1T-hafnium disulfide, Dy<sub>Hf</sub>, at the chemical potential limit most favorable to the defect
functional: r2SCAN+rVV10 with HSE06 band edges
formation energy with Fermi level in mid gap: 0.91 eV

M'-terbium tantalate
functional: DFT-r2SCAN
highest polar longitudinal frequency: 832 cm-1